LaIn₃ [Pm3̄m] by r2SCAN → volumetric mass density 7.41 g cm⁻³, cohesive energy (E_coh) 3.37 eV atom⁻¹, electronic DOS g(EF) 0.58 per eV per atom
Sb (antimony) [Cccm] by r2SCAN+rVV10 → formation energy per atom 0.04 eV atom⁻¹; vs measured: Sb (amorphous, IV, explosive): formation enthalpy = 2.54 kcal/mol (298 K, relative to crystalline Sb III)
Li₇Rh₆IrB₄ [Cmmm] by r2SCAN → formation energy per atom -0.43 eV atom⁻¹
Bi₂Te₃ (bismuth(III) telluride), isolated sheet by PBE → electron affinity χ 4.49 eV
ScYN₂ [P4/nmm] by PBEsol → lowest optical-branch frequency at the BZ center (negative for an imaginary mode) 135.1 1/cm
LaFeMoO₆ [P3] by r2SCAN+U → maximum atomic magnetic moment μ_max 3.96 μ_B, saturation magnetization 0.00 T, energy of the lowest non-ferromagnetic order relative to the ferromagnetic state -2 meV per magnetic atom
V₂H (divanadium hydride) [P3₂21] by r2SCAN → V/N 9.7 Å^3/atom
sinoite (disilicon dinitride oxide), at 4 GPa by PBE+D3(BJ) (remark: doubtful) → directionally averaged hole effective mass (harmonic mean) 2.975 mₑ